Computed values

## SnPTe3 (R-3)
r2SCAN results
theoretical density: 5.00 g/cm^3
E_hull (compound itself excluded from the hull): 72 meV per atom
atomization energy per atom: 2.73 eV/atom
measured: SnPTe3 (phase not stated): density 6.18 g/cm³

## CsRbMgCrH6 (P3m1)
HSE06 results
theoretical density: 2.943 g/cm^3
average nearest-neighbour interatomic distance: 2.065 Å
cell length a: 6.244 Å
c-axis lattice parameter: 5.025 Å
average nearest-neighbor distance around Cs (CN = 18): 3.435 Å
average nearest-neighbor distance around Rb (CN = 18): 3.442 Å